| compound | space group | case | functional | result |
|---|---|---|---|---|
| CaTi2WO8 | C2/m, no. 12 | - | r²SCAN shifted to the HSE06 gap | photon energy hν at the 1 per micron onset of direct absorption 3.72 eV; calculated absorption onset relative to the band gap 0.30 eV; photon energy hν at the 10 per micron onset of direct absorption 4.17 eV; direct absorption coefficient at 589 nm 0.00 per μm; η_max of an ideal 0.5 μm thick solar cell (direct transitions only) 0.5 % |
| W3MoB4 | Imm2, no. 44 | - | r2SCAN | single-crystal elastic constant C44 240 GPa; single-crystal elastic constant C55 238 GPa; single-crystal elastic constant C66 267 GPa |
| UOs2Si2 | I4/mmm | - | r2SCAN | net spin moment 0.0 μB/atom |
| sulvanite-type Cu3VTe4 | - | N(Te) defect | HSE06 | (0/1−) level relative to the valence band maximum 0.06 eV; (0/1−) level's depth below the conduction band minimum 1.03 eV |